Compound, Symmetry, Method, Bulk positron lifetime [ps]
NaMgF3 (sodium magnesium trifluoride), Pnma, "r2SCAN, with the LDA for the positron", 155